Simulation summary

## triclinic C18H12CuIN6S2 (space group No. 2)
r2SCAN+rVV10 results
formation energy: 0.1 eV per atom

## orthorhombic NaKTl2Br4 (space group No. 65)
DFT (PBEsol) results
formation energy: -1.3 eV per atom

## monoclinic Lu2BeSiO6 (space group No. 14)
r2SCAN meta-GGA results
formation energy: -3.3 eV per atom

## SnSeS (space group P3m1)
MACE-MPA-0 (machine-learned potential) results
remark: doubtful: it includes the strain energy of another functional's geometry
formation energy: -0.4 eV per atom

## rhombohedral LiSbO3 (space group No. 161)
HSE06 hybrid DFT results
formation energy: -1.7 eV per atom

## TlAsH4 (space group C2)
PET-OMat-S (machine-learned potential) results
formation energy: 0.2 eV per atom

## orthorhombic YMg3Ga2 (space group No. 71)
r2SCAN meta-GGA results
formation energy: -0.3 eV per atom

## trigonal La2STeH2 (space group No. 164)
PET-MAD-S 1.6+D3(BJ) (machine-learned potential) results
formation energy: -1.7 eV per atom

## 1T-TaS2 (space group No. 164)
r2SCAN+D3(BJ) results
formation energy: -1.2 eV per atom
expt.: TaS2 (phase not stated): formation enthalpy = -354 kJ/mol (298.15 K)

## hexagonal BeLa3LuS7 (space group No. 173)
r2SCAN meta-GGA results
formation energy: -2.2 eV per atom

## cubic Pt2Mg3In (space group No. 224)
PET-OMat-S (machine-learned potential) results
formation energy: -0.6 eV per atom

## Sr2Ta2O7 (space group Pnnm)
r2SCAN meta-GGA results
formation energy: -3.3 eV per atom

## tetragonal BaSrPt (space group No. 129)
PET-MAD-S 1.6 (machine-learned potential) results
formation energy: -0.6 eV per atom

## hexagonal MnAl6Si2 (space group No. 189)
r2SCAN meta-GGA results
formation energy: 0.0 eV per atom

## Ba4As2IBr (space group P2/m)
r2SCAN+rVV10 results
formation energy: -1.8 eV per atom

## orthorhombic Cu3AsP (space group No. 63)
r2SCAN+rVV10 results
formation energy: 0.0 eV per atom

## rhombohedral ordered Mg0.5Cd0.5S (space group No. 160)
HSE06+D3 results
formation energy: -1.2 eV per atom

## Ba2InSbO (space group P21/m)
r2SCAN+rVV10 results
formation energy: -1.6 eV per atom

## trigonal InAl2As3 (space group No. 156)
RPA@r2SCAN results
formation energy: -0.5 eV per atom

## hexagonal HfAgSi (space group No. 187)
r2SCAN meta-GGA results
formation energy: -0.2 eV per atom

## TiNbFe2Ru2Sn2 (space group P-4m2)
r2SCAN meta-GGA results
formation energy: -0.3 eV per atom

## trigonal BaCaAg2P2 (space group No. 164)
PET-OMAD-S (machine-learned potential) results
formation energy: -0.8 eV per atom

## WO2F (space group C2/c)
r2SCAN+U results
formation energy: -2.3 eV per atom

## monoclinic CaCu3(P2O7)2 (space group No. 14)
r2SCAN+U results
formation energy: -2.2 eV per atom

## Y2Mo0.25Ti1.75O7 (space group No. 227), chemically disordered alloy
r2SCAN+U results
formation energy: -3.6 eV per atom

## cubic SrCaZnIn (space group No. 216)
r2SCAN meta-GGA results
formation energy: -0.4 eV per atom

## monoclinic BaLiBiTe3 (space group No. 11)
DFT (PBEsol) results
formation energy: -0.9 eV per atom

## YCo3B2 (space group P6/mmm)
r2SCAN meta-GGA results
formation energy: -0.4 eV per atom

## trirutile Bi2MgO6
r2SCAN meta-GGA results
formation energy: -1.4 eV per atom

## tetragonal BaSe3 (space group No. 113)
r2SCAN meta-GGA results
formation energy: -1.2 eV per atom

## SrRhCu2Ga4 (space group R-3m)
r2SCAN meta-GGA results
formation energy: -0.4 eV per atom

## orthorhombic Nb5Ru6Zn (space group No. 65)
r2SCAN meta-GGA results
formation energy: -0.3 eV per atom